Calculated properties

formula & symmetry & method & remark & result \\
\hline
La$_{2}$MgO$_{4}$ & I4/mmm, no. 139 & PBEsol & - & unit cell volume (Z = 2) 186.7 Å³ \\
Al$_{2}$PtTi & P4/mmm, no. 123 & r2SCAN & - & unit cell volume 60.87 Å³; number of formula units Z 1 \\
AlGaP$_{2}$ & P3m1, no. 156 & PBE & - & unit cell volume 166.8 Å³; number of atoms in the cell 8; volume per atom 20.86 Å³ \\
Pd$_{3}$S$_{2}$ & R32, no. 155 & r2SCAN & - & unit cell volume (hexagonal axes) 257.9 Å³; number of atoms in the cell 15 \\
Nb$_{2}$HfO$_{6}$ & C222, no. 21 & PET-OMat-S (machine-learned potential) & - & unit cell volume (Z = 2) 440.3 Å³ \\
Ba4Co4O11 & R-3m & r2SCAN+U & - & unit cell volume (hexagonal axes) 804.8 Å³; number of formula units Z 3; volume per atom 14.12 Å³ \\
Cs2TlAs & Amm2 & r2SCAN & - & unit cell volume 356.0 Å³; number of atoms in the cell 8; volume per atom 44.50 Å³ \\
cubic FeLaO$_{3}$ & - & PBE+U & doubtful & unit cell volume 62.52 Å³; number of atoms in the cell 5 \\
D022 Al$_{3}$V & I4/mmm, no. 139 & CHGNet 0.3.0 (machine-learned potential) & - & unit cell volume (8 atoms) 118.3 Å³ \\
IrLiSe2 & P-3m1 & SevenNet-l3i5 (machine-learned potential) & - & unit cell volume (Z = 1) 76.38 Å³ \\
Zr$_{2}$Se$_{3}$ & R-3, no. 148 & PBEsol & - & unit cell volume (hexagonal axes, 30 atoms) 676.7 Å³ \\
PtCo$_{4}$Ru$_{2}$Ge$_{2}$Si$_{2}$ & P3m1, no. 156 & MACE-MPA-0 (machine-learned potential) & - & unit cell volume (Z = 1) 146.6 Å³ \\
Pb7SSe3Te3 & Cm & r2SCAN & - & unit cell volume (28 atoms) 881.4 Å³ \\
InSm2Ge2 & P4/mbm & r2SCAN+rVV10 & - & unit cell volume 234.6 Å³; number of atoms in the cell 10; volume per atom 23.46 Å³ \\
Cs3Ag4Te3Cl & P-6m2 & r2SCAN & - & unit cell volume (11 atoms) 437.1 Å³ \\
ScMn6Ge6 & P6/mmm & PBE & - & unit cell volume 184.1 Å³; number of formula units Z 1 \\